Formula	Space group	Functional	Calculated least direct gap [eV]
SrNpF6	Fm-3m	HSE06	4.26